Calculated properties

Task: estimate the r2SCAN result for K2CaMgF6 (Fm-3m).
Answer: average volume per atom 14.7 Å^3/atom

Q: What does PET-OMat-S (machine-learned potential) give for In₆PAs₄Sb (P3m1, No. 156) (remark: without LO-TO splitting)?
A: The highest phonon wavenumber at q = 0 (without LO–TO splitting) is 290 cm^-1.